YTiN2 (R-3m, No. 166) / DFT (r2SCAN) / volume 11.7 Å³ per atom